r2SCAN+rVV10 gives orthorhombic rubidium potassium calcium bromide Rb<sub>2</sub>KCaBr<sub>5</sub> in #71 an E<sub>hull</sub> of 77 meV atom⁻¹, a cohesive energy E<sub>c</sub> of 3.40 eV atom⁻¹ and a density ρ of 3.09 g cm⁻³.